PbIn2GeTe2 [Cm, #8], +1% (001) biaxial strain by rVV10 → longest distance from Ge to its first shell of neighbours 2.774 Å, strain normal to the (001) plane -0.662 %
GeClBr [C2/m, #12], P = 6 GPa by r2SCAN+rVV10 → longest distance from Ge to its first shell of neighbours 2.954 Å, change in volume -18.98 %
V2Ni4Ge5 [Ibam, #72], -1% axial strain in the [100] direction by r2SCAN → longest distance from Ge to its first shell of neighbours 2.656 Å, mean transverse strain 0.298 %
Ba2SnGe [Amm2], +2.25% biaxial strain in the (001) plane by r2SCAN → longest distance from Ge to its first shell of neighbours 2.857 Å, strain normal to the (001) plane -1.478 %